When orthorhombic La3Zn4Si4 (#71) is calculated with r2SCAN, the plasma frequency is 2.79 eV, the rms Fermi velocity is 4.43 ×10⁵ m/s, the resistivity times mean free path is 29.9 ×10⁻¹⁶ Ω m², the lowest plasma frequency is 2.59 eV, the highest plasma frequency is 3.13 eV and the resistivity times mean free path along best axis is 24.0 ×10⁻¹⁶ Ω m².
When orthorhombic TaNbMo6 (#38) is calculated with r2SCAN, the plasma frequency is 6.51 eV, the rms Fermi velocity is 8.10 ×10⁵ m/s, the resistivity times mean free path is 10.0 ×10⁻¹⁶ Ω m², the lowest plasma frequency is 6.04 eV, the highest plasma frequency is 6.78 eV and the resistivity times mean free path along best axis is 9.50 ×10⁻¹⁶ Ω m².